Simulation summary

## monoclinic Pd5Pt5In2 (C2/m)
r2SCAN results
number of electrons in occupied 4d states per Pd atom: 9.3
occupied Pd 4d band center relative to the Fermi level: -2.71 eV
number of electrons in occupied 5d states per Pt atom: 9.0
occupied Pt 5d band center relative to the Fermi level: -2.96 eV
number of electrons in occupied 5s states per In atom: 1.1
occupied In 5s band center relative to the Fermi level: -6.69 eV